DFT results

crystal & space group & case & theory & result \\
\hline
Li4Cu2O & P4/nmm & (111) surface & r2SCAN meta-GGA & specific surface energy 1.12 J/m² \\
Ca2MnRh2 & Immm & - & r2SCAN meta-GGA & unscreened plasma frequency 3.46 eV; Fermi-surface rms average of vF 4.87 ×10⁵ m/s; resistivity–mean free path product (ρλ) 20.9 ×10⁻¹⁶ Ω m²; minimum unscreened plasma frequency 3.00 eV; Drude plasma energy (maximum over directions) 3.86 eV; resistivity scaling figure of merit ρλ for the best axis 17.5 ×10⁻¹⁶ Ω m² \\